First-principles data

- Na2HgF4 (space group Fd-3m, #227): r²SCAN+rVV10 average volume per atom 14.7 Å³/atom